Simulation summary

r²SCAN with spin–orbit coupling gives monoclinic rubidium lead yttrium oxide (RbPbYO3) [P21/m] a valence-band spin splitting of 0.00 meV, a spin-splitting parameter α of the valence band of 0.00 eV Å, a spin splitting ΔCB of 0.00 meV and a conduction band spin splitting parameter αc of 0.00 eV Å. r²SCAN with spin–orbit coupling gives monoclinic CsCdAsSe3 [P21/c] a valence-band spin splitting of 0.00 meV, a spin-splitting parameter α of the valence band of 0.00 eV Å, a spin splitting ΔCB of 0.00 meV and a conduction band spin splitting parameter αc of 0.00 eV Å. r²SCAN with spin–orbit coupling predicts that monoclinic silver bismuth tin sulfide (AgBiSnS3) [P21/m] has a valence-band spin splitting of 0.00 meV, a spin-splitting parameter α of the valence band of 0.00 eV Å, a spin splitting ΔCB of 0.00 meV and a conduction band spin splitting parameter αc of 0.00 eV Å. r²SCAN with spin–orbit coupling predicts that rhombohedral cesium potassium mercury fluoride (Cs3K3HgF8) [R-3m] has a valence-band spin splitting of 0.00 meV, a spin-splitting parameter α of the valence band of 0.00 eV Å, a spin splitting ΔCB of 0.00 meV and a conduction band spin splitting parameter αc of 0.00 eV Å. r²SCAN with spin–orbit coupling gives RaPb4Se5 [Immm] a valence-band spin splitting of 0.00 meV, a spin-splitting parameter α of the valence band of 0.00 eV Å, a spin splitting ΔCB of 0.00 meV and a conduction band spin splitting parameter αc of 0.00 eV Å. r²SCAN with spin–orbit coupling gives K3IBr2 [P-3m1] a valence-band spin splitting of 0.00 meV, a spin-splitting parameter α of the valence band of 0.00 eV Å, a spin splitting ΔCB of 0.00 meV and a conduction band spin splitting parameter αc of 0.00 eV Å. r²SCAN with spin–orbit coupling predicts that monoclinic calcium lutetium aluminum oxide (CaLuAl3O7) [P21] has a valence-band spin splitting of 0.00 meV and a spin splitting ΔCB of 0.00 meV. r²SCAN with spin–orbit coupling predicts that orthorhombic Ag2SbBS4 [Pmn21] has a valence-band spin splitting of 0.00 meV and a spin splitting ΔCB of 24 meV. r²SCAN with spin–orbit coupling predicts that tetragonal cesium thallium magnesium bromide (Cs2TlMg2Br7) [I4/mmm] has a valence-band spin splitting of 0.00 meV, a spin-splitting parameter α of the valence band of 0.00 eV Å, a spin splitting ΔCB of 0.00 meV and a conduction band spin splitting parameter αc of 0.00 eV Å. r²SCAN with spin–orbit coupling gives tetragonal WOCl4 [I4] a valence-band spin splitting of 14 meV, a spin splitting ΔCB of 9 meV and a conduction band spin splitting parameter αc of 0.15 eV Å. r²SCAN with spin–orbit coupling gives LiCaI3 [P21/m] a valence-band spin splitting of 0.00 meV, a spin-splitting parameter α of the valence band of 0.00 eV Å, a spin splitting ΔCB of 0.00 meV and a conduction band spin splitting parameter αc of 0.00 eV Å. r²SCAN with spin–orbit coupling predicts that BSe [P-3m1] has a valence-band spin splitting of 0.00 meV, a spin-splitting parameter α of the valence band of 0.00 eV Å, a spin splitting ΔCB of 0.00 meV and a conduction band spin splitting parameter αc of 0.00 eV Å. r²SCAN with spin–orbit coupling predicts that tetragonal barium lead sulfide (Ba4PbS5) [I4] has a valence-band spin splitting of 1 meV and a spin splitting ΔCB of 0.00 meV. r²SCAN with spin–orbit coupling gives rhombohedral Li2TaSbO6 [R3] a valence-band spin splitting of 2 meV, a spin splitting ΔCB of 0.00 meV and a conduction band spin splitting parameter αc of 0.08 eV Å. r²SCAN with spin–orbit coupling predicts that hexagonal calcium bismuth nitride (Ca3BiN) [P63/mmc] has a valence-band spin splitting of 0.00 meV, a spin-splitting parameter α of the valence band of 0.00 eV Å, a spin splitting ΔCB of 0.00 meV and a conduction band spin splitting parameter αc of 0.00 eV Å. r²SCAN with spin–orbit coupling predicts that orthorhombic BaYAuTeSe2 [Cmcm] has a valence-band spin splitting of 0.00 meV, a spin-splitting parameter α of the valence band of 0.00 eV Å, a spin splitting ΔCB of 0.00 meV and a conduction band spin splitting parameter αc of 0.00 eV Å. r²SCAN with spin–orbit coupling predicts that Ga2ZrBr6 [P21/c] has a valence-band spin splitting of 0.00 meV, a spin-splitting parameter α of the valence band of 0.00 eV Å, a spin splitting ΔCB of 0.00 meV and a conduction band spin splitting parameter αc of 0.00 eV Å. r²SCAN with spin–orbit coupling gives trigonal radium magnesium tantalum oxide (Ra3MgTa2O9) [P-3m1] a valence-band spin splitting of 0.00 meV, a spin-splitting parameter α of the valence band of 0.00 eV Å, a conduction-band spin-orbit splitting ΔSO of 0.30 eV, a spin splitting ΔCB of 0.00 meV and a conduction band spin splitting parameter αc of 0.00 eV Å. r²SCAN with spin–orbit coupling gives monoclinic Ca4GeI4 [C2/m] a valence-band spin splitting of 0.00 meV, a spin-splitting parameter α of the valence band of 0.00 eV Å, a spin splitting ΔCB of 0.00 meV and a conduction band spin splitting parameter αc of 0.00 eV Å. r²SCAN with spin–orbit coupling gives AgInI2 [C2/m] a valence-band spin splitting of 0.00 meV, a spin-splitting parameter α of the valence band of 0.00 eV Å, a spin splitting ΔCB of 0.00 meV and a conduction band spin splitting parameter αc of 0.00 eV Å. r²SCAN with spin–orbit coupling predicts that tetragonal cesium cadmium palladium fluoride (Cs2CdPdF6) [I4/mmm] has a valence-band spin splitting of 0.00 meV, a spin-splitting parameter α of the valence band of 0.00 eV Å, a spin splitting ΔCB of 0.00 meV and a conduction band spin splitting parameter αc of 0.00 eV Å. r²SCAN with spin–orbit coupling predicts that monoclinic C5H5N5O5 [C2/c] has a valence-band spin splitting of 0.00 meV, a spin-splitting parameter α of the valence band of 0.00 eV Å, a spin splitting ΔCB of 0.00 meV and a conduction band spin splitting parameter αc of 0.00 eV Å. r²SCAN with spin–orbit coupling predicts that tetragonal radium silver oxide (RaAg2O4) [I41/a] has a valence-band spin splitting of 0.00 meV, a spin-splitting parameter α of the valence band of 0.00 eV Å, a spin splitting ΔCB of 0.00 meV and a conduction band spin splitting parameter αc of 0.00 eV Å. r²SCAN with spin–orbit coupling gives orthorhombic Na2SiAs2 [Ibam] a valence-band spin splitting of 0.00 meV, a spin-splitting parameter α of the valence band of 0.00 eV Å, a spin splitting ΔCB of 0.00 meV and a conduction band spin splitting parameter αc of 0.00 eV Å. r²SCAN with spin–orbit coupling predicts that hexagonal lanthanum titanium oxide (La2Ti3O9) [P63/m] has a valence-band spin splitting of 0.00 meV, a spin-splitting parameter α of the valence band of 0.00 eV Å, a spin splitting ΔCB of 0.00 meV and a conduction band spin splitting parameter αc of 0.00 eV Å. r²SCAN with spin–orbit coupling predicts that triclinic Rb2SnTe2Se [P-1] has a valence-band spin splitting of 0.00 meV, a spin-splitting parameter α of the valence band of 0.00 eV Å, a spin splitting ΔCB of 0.00 meV and a conduction band spin splitting parameter αc of 0.00 eV Å. r²SCAN with spin–orbit coupling predicts that monoclinic tantalum iron ruthenium arsenide (Ta2FeRuAs2) [Pm] has a valence-band spin splitting of 4 meV, a spin-splitting parameter α of the valence band of 0.12 eV Å and a spin splitting ΔCB of 0.00 meV. r²SCAN with spin–orbit coupling gives rhombohedral Ti3Sb2(PO4)6 [R3] a valence-band spin splitting of 0.00 meV and a spin splitting ΔCB of 9 meV. r²SCAN with spin–orbit coupling predicts that orthorhombic barium calcium magnesium antimonide (BaCaMgSb2) [Cmc21] has a valence-band spin splitting of 26 meV, a spin-splitting parameter α of the valence band of 0.50 eV Å, a spin splitting ΔCB of 0.00 meV and a conduction band spin splitting parameter αc of 0.08 eV Å. r²SCAN with spin–orbit coupling gives cubic rubidium uranium tin oxide (Rb4U3SnO12) [Im-3m] a valence-band spin splitting of 0.00 meV, a spin-splitting parameter α of the valence band of 0.00 eV Å, a spin splitting ΔCB of 0.00 meV and a conduction band spin splitting parameter αc of 0.00 eV Å. r²SCAN with spin–orbit coupling gives K2PaF7 [C2/c] a valence-band spin splitting of 0.00 meV, a spin-splitting parameter α of the valence band of 0.00 eV Å, a spin splitting ΔCB of 0.00 meV and a conduction band spin splitting parameter αc of 0.00 eV Å. r²SCAN with spin–orbit coupling predicts that Rb2SrCuCl5 [Cmc21] has a valence-band spin splitting of 12 meV, a spin-splitting parameter α of the valence band of 0.14 eV Å and a spin splitting ΔCB of 0.00 meV.